r2SCAN predicts that EuScSi2O7 in C2 has a magnetic moment per formula unit of 6.00 μB.
r2SCAN gives Co4WLi3O8 in No. 12 (remark: another spin order may be lower) a total spin moment of 0.99 μB per formula unit.
r2SCAN gives FeLiCl4 in No. 82 (remark: another spin order may be lower) a magnetic moment per formula unit of 5.00 μB.
HSE06 predicts that MgSr2H2O2 in No. 139 has a total spin moment per formula unit of 0.00 μB.
LDA gives CoPt in P-3m1 (remark: other calculations of this phase find no net moment) a magnetic moment of 2.07 μB/formula unit.
r²SCAN+rVV10 predicts that MgSb2Se4 in No. 227 has a net magnetic moment of 0.00 μB per formula unit.
PBEsol predicts that In2ScLi in No. 123 (remark: the magnetic order is undecided) has a magnetic moment of 0.27 μB/formula unit.
r2SCAN gives UPaNa2O6 in No. 14 a total magnetic moment per formula unit of 1.0 μB.
PBE predicts that bracewellite (HCrO2) (remark: other calculations of this phase find no net moment) has a magnetic moment per formula unit of 3.0 μB.
rev-vdW-DF2 gives SnPtBr6 in No. 148 a total magnetic moment per formula unit of 0.00 μB.
r²SCAN+rVV10 predicts that GaPd2 in No. 62 has a magnetic moment of 0.00 μB per formula unit.
HSE06+D3 predicts that Cd2SeBr2 in P3m1 has a magnetic moment of 0.00 μB/formula unit.